With r²SCAN, we obtain for Mg5NiPt4 (P4/mmm, #123) a plasma frequency of 6.64 eV, a rms Fermi velocity of 11.0 ×10⁵ m/s, a resistivity times mean free path of 12.9 ×10⁻¹⁶ Ω m², a lowest plasma frequency of 6.36 eV, a highest plasma frequency of 7.16 eV and a resistivity times mean free path along best axis of 10.9 ×10⁻¹⁶ Ω m².

With r²SCAN, we obtain for HfZrTiNi2Pd2As4 (Pm, #6) a plasma frequency of 1.18 eV, a rms Fermi velocity of 2.56 ×10⁵ m/s, a resistivity times mean free path of 97.4 ×10⁻¹⁶ Ω m², a lowest plasma frequency of 1.05 eV, a highest plasma frequency of 1.36 eV and a resistivity times mean free path along best axis of 75.6 ×10⁻¹⁶ Ω m².

With r²SCAN+rVV10, we obtain for Ba2CaIn2Bi4 (C2/m, #12) a plasma frequency of 3.07 eV, a rms Fermi velocity of 7.96 ×10⁵ m/s, a resistivity times mean free path of 44.3 ×10⁻¹⁶ Ω m², a lowest plasma frequency of 0.86 eV, a highest plasma frequency of 3.86 eV and a resistivity times mean free path along best axis of 30.9 ×10⁻¹⁶ Ω m².

Calculations on MnRh4 (I4/m, #87) with r²SCAN yield a plasma frequency of 3.83 eV, a rms Fermi velocity of 2.58 ×10⁵ m/s, a resistivity times mean free path of 9.51 ×10⁻¹⁶ Ω m², a lowest plasma frequency of 3.67 eV, a highest plasma frequency of 4.13 eV and a resistivity times mean free path along best axis of 7.81 ×10⁻¹⁶ Ω m².

With r²SCAN, we obtain for CuAg2Zn (P4mm, #99) a plasma frequency of 8.66 eV, a rms Fermi velocity of 12.7 ×10⁵ m/s, a resistivity times mean free path of 8.49 ×10⁻¹⁶ Ω m², a lowest plasma frequency of 8.24 eV, a highest plasma frequency of 8.87 eV and a resistivity times mean free path along best axis of 7.98 ×10⁻¹⁶ Ω m².

With r²SCAN, we obtain for IrPtB (P2_1/m, #11) a plasma frequency of 6.58 eV, a rms Fermi velocity of 7.23 ×10⁵ m/s, a resistivity times mean free path of 9.05 ×10⁻¹⁶ Ω m², a lowest plasma frequency of 6.05 eV, a highest plasma frequency of 7.07 eV and a resistivity times mean free path along best axis of 7.47 ×10⁻¹⁶ Ω m².

Calculations on FeNi5 (Amm2, #38) with r²SCAN yield a plasma frequency of 6.30 eV, a rms Fermi velocity of 3.97 ×10⁵ m/s, a resistivity times mean free path of 7.01 ×10⁻¹⁶ Ω m², a lowest plasma frequency of 5.86 eV, a highest plasma frequency of 7.05 eV and a resistivity times mean free path along best axis of 5.01 ×10⁻¹⁶ Ω m².

With r²SCAN, we obtain for Au5In2 (C2/c, #15) a plasma frequency of 6.74 eV, a rms Fermi velocity of 11.2 ×10⁵ m/s, a resistivity times mean free path of 12.6 ×10⁻¹⁶ Ω m², a lowest plasma frequency of 6.42 eV, a highest plasma frequency of 7.01 eV and a resistivity times mean free path along best axis of 11.5 ×10⁻¹⁶ Ω m².

Calculations on La8PdIn2 (Immm) with r²SCAN yield a plasma frequency of 2.33 eV, a rms Fermi velocity of 2.54 ×10⁵ m/s, a resistivity times mean free path of 24.9 ×10⁻¹⁶ Ω m², a lowest plasma frequency of 2.05 eV, a highest plasma frequency of 2.77 eV and a resistivity times mean free path along best axis of 19.4 ×10⁻¹⁶ Ω m².

Calculations on ZrRhIrSn (I-4m2) with r²SCAN yield a plasma frequency of 2.08 eV, a rms Fermi velocity of 4.19 ×10⁵ m/s, a resistivity times mean free path of 54.1 ×10⁻¹⁶ Ω m², a lowest plasma frequency of 1.48 eV, a highest plasma frequency of 2.93 eV and a resistivity times mean free path along best axis of 32.4 ×10⁻¹⁶ Ω m².

Calculations on Hf2Ni12P7 (P-6, #174) with r²SCAN yield a plasma frequency of 1.60 eV, a rms Fermi velocity of 1.87 ×10⁵ m/s, a resistivity times mean free path of 39.2 ×10⁻¹⁶ Ω m², a lowest plasma frequency of 1.27 eV, a highest plasma frequency of 2.12 eV and a resistivity times mean free path along best axis of 22.9 ×10⁻¹⁶ Ω m².

With r²SCAN+rVV10, we obtain for CaBi2Sb (P4/mmm) a plasma frequency of 7.07 eV, a rms Fermi velocity of 11.4 ×10⁵ m/s, a resistivity times mean free path of 11.7 ×10⁻¹⁶ Ω m², a lowest plasma frequency of 6.86 eV, a highest plasma frequency of 7.47 eV and a resistivity times mean free path along best axis of 10.4 ×10⁻¹⁶ Ω m².

With r²SCAN, we obtain for La2CoCuZn (P2_1/m, #11) a plasma frequency of 2.76 eV, a rms Fermi velocity of 3.05 ×10⁵ m/s, a resistivity times mean free path of 21.1 ×10⁻¹⁶ Ω m², a lowest plasma frequency of 2.13 eV, a highest plasma frequency of 3.22 eV and a resistivity times mean free path along best axis of 16.2 ×10⁻¹⁶ Ω m².

With r²SCAN, we obtain for HfGa2Al8 (Immm, #71) a plasma frequency of 5.54 eV, a rms Fermi velocity of 7.56 ×10⁵ m/s, a resistivity times mean free path of 12.8 ×10⁻¹⁶ Ω m², a lowest plasma frequency of 5.52 eV, a highest plasma frequency of 5.58 eV and a resistivity times mean free path along best axis of 12.5 ×10⁻¹⁶ Ω m².

With r²SCAN, we obtain for Mg2Ir2In (P4/mbm, #127) a plasma frequency of 4.02 eV, a rms Fermi velocity of 8.16 ×10⁵ m/s, a resistivity times mean free path of 27.1 ×10⁻¹⁶ Ω m², a lowest plasma frequency of 2.55 eV, a highest plasma frequency of 5.96 eV and a resistivity times mean free path along best axis of 13.0 ×10⁻¹⁶ Ω m².

With r²SCAN, we obtain for Cu2P3O10 (P21/m) a plasma frequency of 0.34 eV, a rms Fermi velocity of 0.74 ×10⁵ m/s, a resistivity times mean free path of 328 ×10⁻¹⁶ Ω m², a lowest plasma frequency of 0.22 eV, a highest plasma frequency of 0.48 eV and a resistivity times mean free path along best axis of 186 ×10⁻¹⁶ Ω m².

With r²SCAN, we obtain for Sr2AgAu3Ga4 (P-4m2, #115) a plasma frequency of 4.96 eV, a rms Fermi velocity of 6.90 ×10⁵ m/s, a resistivity times mean free path of 14.2 ×10⁻¹⁶ Ω m², a lowest plasma frequency of 3.23 eV, a highest plasma frequency of 5.62 eV and a resistivity times mean free path along best axis of 10.9 ×10⁻¹⁶ Ω m².

With r²SCAN+rVV10, we obtain for CaAuBi (R3m) a plasma frequency of 2.03 eV, a rms Fermi velocity of 4.45 ×10⁵ m/s, a resistivity times mean free path of 55.4 ×10⁻¹⁶ Ω m², a lowest plasma frequency of 2.02 eV, a highest plasma frequency of 2.06 eV and a resistivity times mean free path along best axis of 51.8 ×10⁻¹⁶ Ω m².

With r²SCAN, we obtain for YPbSn (Cmcm, #63) a plasma frequency of 5.39 eV, a rms Fermi velocity of 8.46 ×10⁵ m/s, a resistivity times mean free path of 15.2 ×10⁻¹⁶ Ω m², a lowest plasma frequency of 4.64 eV, a highest plasma frequency of 6.19 eV and a resistivity times mean free path along best axis of 12.1 ×10⁻¹⁶ Ω m².

Calculations on LaYGeS (R3m) with r²SCAN+rVV10 yield a plasma frequency of 2.04 eV, a rms Fermi velocity of 4.48 ×10⁵ m/s, a resistivity times mean free path of 56.0 ×10⁻¹⁶ Ω m², a lowest plasma frequency of 1.76 eV, a highest plasma frequency of 2.17 eV and a resistivity times mean free path along best axis of 49.4 ×10⁻¹⁶ Ω m².

Calculations on TiTaNbMo (Imm2, #44) with r²SCAN yield a plasma frequency of 5.33 eV, a rms Fermi velocity of 4.25 ×10⁵ m/s, a resistivity times mean free path of 7.80 ×10⁻¹⁶ Ω m², a lowest plasma frequency of 4.15 eV, a highest plasma frequency of 6.57 eV and a resistivity times mean free path along best axis of 5.00 ×10⁻¹⁶ Ω m².

Calculations on Ho3Cu4Ge4 (Immm, #71) with r²SCAN yield a plasma frequency of 3.22 eV, a rms Fermi velocity of 6.16 ×10⁵ m/s, a resistivity times mean free path of 30.8 ×10⁻¹⁶ Ω m², a lowest plasma frequency of 2.55 eV, a highest plasma frequency of 3.94 eV and a resistivity times mean free path along best axis of 22.2 ×10⁻¹⁶ Ω m².

With r²SCAN, we obtain for Y3IrSn (Cmcm, #63) a plasma frequency of 2.68 eV, a rms Fermi velocity of 3.01 ×10⁵ m/s, a resistivity times mean free path of 22.5 ×10⁻¹⁶ Ω m², a lowest plasma frequency of 2.55 eV, a highest plasma frequency of 2.91 eV and a resistivity times mean free path along best axis of 19.4 ×10⁻¹⁶ Ω m².

Calculations on Ni9AlSn2 (P4/mmm, #123) with r²SCAN yield a plasma frequency of 1.90 eV, a rms Fermi velocity of 1.85 ×10⁵ m/s, a resistivity times mean free path of 29.6 ×10⁻¹⁶ Ω m², a lowest plasma frequency of 1.45 eV, a highest plasma frequency of 2.09 eV and a resistivity times mean free path along best axis of 24.3 ×10⁻¹⁶ Ω m².